Crystal; Symmetry; Theory; Result
InNaO; P-42m; SevenNet-l3i5 (machine-learned potential); "unit cell volume 274.8 Å³; number of formula units Z 4"
MgCuSe4O10; P-1; r2SCAN+U+rVV10; "unit cell volume 216.5 Å³; number of atoms in the cell 16"
NbO2; I4_1/amd; GGA-PBE; "unit cell volume 144.2 Å³; number of atoms in the cell 12"
Mg2Ir2Li3Zn; C222; DFT-LDA; "unit cell volume 216.6 Å³; number of formula units Z 2"
HfWCN; P3m1; MACE-MPA-0 (machine-learned potential); unit cell volume (Z = 1) 44.75 Å³
Hf3GeO8; I-42m; r²SCAN; "unit cell volume 259.4 Å³; number of formula units Z 2"
HgSi3C3; Pm-3n; r²SCAN; "unit cell volume 166.0 Å³; number of formula units Z 2"
Ga5LuNd2O12; I4_122; r²SCAN; "unit cell volume 1920 Å³; number of formula units Z 8"
Au3Pt2; R-3m; HSE; unit cell volume (hexagonal axes, 15 atoms) 246.7 Å³
SrSn2As2; R-3m; r2SCAN+rVV10; unit cell volume (hexagonal axes, Z = 3) 412.7 Å³
Na2Te; P4/nmm; SevenNet-l3i5 (machine-learned potential); "unit cell volume 182.3 Å³; number of atoms in the cell 6"
Th3N4; R-3m; r²SCAN; "unit cell volume (hexagonal axes) 357.0 Å³; number of formula units Z 3"
MnZrAs2; I-42d; r²SCAN; "unit cell volume (16 atoms) 420.5 Å³; volume per atom 26.28 Å³"
CO2; Pa-3; r2SCAN+rVV10; "unit cell volume 161.2 Å³; number of atoms in the cell 12"
Mo2NbCN2; P3m1; PET-OMAD-S (machine-learned potential); unit cell volume (6 atoms) 61.58 Å³
AuZr2N; P6_3/mmc; r²SCAN; unit cell volume (Z = 2) 131.9 Å³
Hg5Se2Te3; I-4m2; r²SCAN; unit cell volume (20 atoms) 661.7 Å³
VNb3O10; P1; SevenNet-0 (machine-learned potential); "unit cell volume 315.4 Å³; number of formula units Z 1"
HfO2; Pca2_1; MACE-MPA-0 (machine-learned potential); "unit cell volume 134.9 Å³; number of atoms in the cell 12"
full-Heusler SnTiNi2; -; AM05; unit cell volume (16 atoms) 219.5 Å³
RhMn3N; Pm-3m; SevenNet-0 (machine-learned potential); unit cell volume (Z = 1) 59.07 Å³
NiZr2Ge; P2_1/m; N12; unit cell volume (8 atoms) 139.1 Å³
Ta2Na2SeS3; P3m1; PET-OMAD-S (machine-learned potential); "unit cell volume 144.0 Å³; number of formula units Z 1; volume per atom 18.00 Å³"
TiHfSe4; Pc; SevenNet-l3i5+D3(BJ) (machine-learned potential); "unit cell volume 252.2 Å³; number of formula units Z 2; volume per atom 21.02 Å³"